We ran DFT (r2SCAN) on Pd4AgBi [C2/m, No. 12] and found that its states at the Fermi level is 0.39 per eV per atom.